Within r2SCAN, from the Fermi surface, Sc₅CN₄ (space group #87) is found to have an average plasma frequency ω_p of 3.33 eV.

Within r2SCAN, from the Fermi surface, Y₂Rh₃In (space group #164) is found to have an average plasma frequency ω_p of 2.94 eV.

Within r2SCAN+rVV10, from the Fermi surface, Tb₅BS₄ (space group #87) is found to have an average plasma frequency ω_p of 4.19 eV.

BaPd2Ga (space group Pmmn) was studied in r2SCAN+rVV10, from the Fermi surface, where its average plasma frequency ω_p equals 4.18 eV.

Within r2SCAN, from the Fermi surface, ZrMoAl (space group #38) is found to have an average plasma frequency ω_p of 2.30 eV.

Within r2SCAN, from the Fermi surface, CaCu5-type YCu₅ is found to have an average plasma frequency ω_p of 5.91 eV.